Calculated properties

MACE-MPA-0 (machine-learned potential) run on Al3InN4 (P3m1, no. 156) finished: conventional cell volume = 94.98 Å³, number of formula units Z = 1
r2SCAN run on Mg2NiIn8 (P4/mmm) finished: conventional cell volume = 250.6 Å³, number of atoms in the cell = 11
PBEsol run on AgAl2Cu2 (P3m1, no. 156) finished: conventional cell volume (Z = 1) = 74.23 Å³
r2SCAN+rVV10 run on AuCs2F6Na (P4/mmm, no. 123) finished: conventional cell volume = 177.9 Å³, number of atoms in the cell = 10
r2SCAN run on Fe2Rh3Zn (P4/mmm, no. 123) finished: conventional cell volume (Z = 1) = 80.28 Å³
PBEsol run on Ruddlesden-Popper O4Sr2Ti finished: conventional cell volume (Z = 2) = 188.1 Å³
SCAN run on GeO4Ti (Cmmm, no. 65) finished: conventional cell volume = 119.4 Å³, number of formula units Z = 2, volume per atom = 9.947 Å³
HSE12 run on Ag2CdSiTe4 (I-42m, no. 121) finished: conventional cell volume = 504.7 Å³, number of atoms in the cell = 16, volume per atom = 31.54 Å³
PBEsol run on Ag2NbO6Ta (R3, no. 146) finished: conventional cell volume (hexagonal axes) = 359.3 Å³, number of formula units Z = 3
PBEsol run on K3HfZr2Te6 (Cm) (remark: doubtful: it relaxed to a cell whose proportions differ from the given one's by over 8%) finished: conventional cell volume (Z = 2) = 721.7 Å³
PET-MAD-S 1.6 (machine-learned potential) run on C5PbSi4 (I-4, no. 82) finished: conventional cell volume (20 atoms) = 233.2 Å³
HSE06 run on La2ScSn2 (Immm, no. 71) finished: conventional cell volume (Z = 2) = 305.6 Å³, volume per atom = 30.56 Å³
LDA+U run on Ba2Cu2O2S2Zn (I4/mmm, no. 139) finished: conventional cell volume = 286.4 Å³, number of formula units Z = 2
MS1 run on WC-type HfS finished: conventional cell volume (Z = 1) = 33.87 Å³
r2SCAN+rVV10 run on BCNb2 (Cmcm, no. 63) finished: conventional cell volume (16 atoms) = 183.4 Å³
PBEsol run on Fe3Ni (Pmmm, no. 47) (remark: doubtful) finished: conventional cell volume (Z = 1) = 41.42 Å³